formula  space group  case  theory  result
Ta4W3Mo4  C2/m  (110) surface, 8.9 Å film  PBEsol+DMFT  largest lasting magnetic moment of any d shell in the paramagnetic regime 0.115 Bohr magnetons; maximum instantaneous local moment of a d shell 1.797 Bohr magnetons; quasiparticle mass renormalisation 1.043
MoBr4  C2/m  neutral missing Br atom (V_Br) (site 2 of 3), 30 atoms/cell  PBEsol+DMFT  largest lasting magnetic moment of any d shell in the paramagnetic regime 0.969 Bohr magnetons; maximum instantaneous local moment of a d shell 1.930 Bohr magnetons